DFT results

At the r2SCAN level, SrIn2N2 in R-3m shows a volume of 18 Å³ per atom. According to r2SCAN, the crystalline MoZrN2/a-HfO2 interface, with 2 O/nm² at the interface (remark: a learned potential made the glass) has a work function of the separated electrode of 5.037 eV and an unrelaxed work of adhesion of 3.831 J m⁻².